{"formula": "Hg4 S6 Si1", "sg": "Cc, No. 9", "xc": "HSE06", "calculated energy band gap [eV]": 1.32}